Ca₄TiN₄ (space group #2), calcium-site lanthanum (La_Ca), site 2i at 0.26 0.77 0.52 by r²SCAN with HSE06 band edges (remark: further charges may be stable) => (0/1+) CTL above the VBM 2.24 eV, (0/1+) CTL below the CBM 0.24 eV
CaZnTi4O8 (space group Amm2) by r2SCAN => calculated VBM–CBM gap 0.00 eV
TiTa₄Mo (space group #12), +1.5% uniaxial strain along [100], other dimensions held by EAM (force field) => lowest optical phonon frequency at Γ (imaginary shown as negative) 82.23 cm^-1
La₂Pt₂Si (space group #71) by r2SCAN => σ_abs/V for a small spherical nanoparticle in water at λ = 400–700 nm 17 μm²/μm³, σ_abs/V for a small spherical nanoparticle in water at λ = 700–1350 nm 4.8 μm²/μm³
Rb₂HgZn₂Cl₆ (space group #2) by r²SCAN+rVV10 => EFG tensor eigenvalue Vzz for Rb 1.45 ×10²¹ V/m², quadrupole asymmetry parameter for rubidium 0.98, magnitude of the Rb quadrupole coupling constant 4.67 MHz, max. NQR freq. (Rb) 2.69 MHz, EFG tensor eigenvalue Vzz for Zn -6.61 ×10²¹ V/m², quadrupole asymmetry parameter for zinc 0.77
Nb₁₂Sn₃Sb (space group #47) by r2SCAN => interband ε2 at 0.5 eV 78, interband ε2 at 0.75 eV 49, interband ε2 at 1 eV 36, interband ε2 at 1.25 eV 39, interband ε2 at 1.5 eV 37, interband ε2 at 2 eV 26
molybdenum trioxide (MoO₃) (space group #7), p-type conduction by HSE06 + SOC => Seebeck coefficient α for a doping density of 1e+18/cm³ at 900 K 866 μV K⁻¹, Seebeck coefficient α for a doping density of 1e+19/cm³ at 900 K 668 μV K⁻¹, Seebeck coefficient α for a doping density of 1e+20/cm³ at 900 K 470 μV K⁻¹, Seebeck coefficient α for a doping density of 1e+21/cm³ at 900 K 272 μV K⁻¹
LaTiAsO₂ (space group #63) by r2SCAN => formation energy from the elements -2.79 eV per atom
LiAcCl4 (space group I41/a) by r²SCAN+rVV10 => convex hull distance ΔE_hull 30 meV per atom, cohesive energy (E_coh) 4.44 eV per atom, mass density 4.02 g/cc, formation energy with SOC -2.650 eV per atom
Ba2NdMoO6 (space group P-1) by r²SCAN+U => mean atoms-in-molecules (AIM) charge on Ba 1.58 e, mean atoms-in-molecules (AIM) charge on Nd 2.15 e, mean atoms-in-molecules (AIM) charge on Mo 2.67 e, mean atoms-in-molecules (AIM) charge on O -1.33 e
ZrMn₂Pt₉ (space group #123) by r2SCAN => resistivity–mean free path product along the worst axis 15.5 ×10⁻¹⁶ Ω m², spin polarization P of the electric current 3 %
V₂O₂F₃ (space group #9) by HSE06 => calculated VBM–CBM gap 2.11 eV